Computed values

Task: estimate the DFT (PBE) result for AuCaIn in Pnma, #62.
Answer: unit-cell volume (12 atoms) 295.1 Å³ and volume per atom 24.59 Å³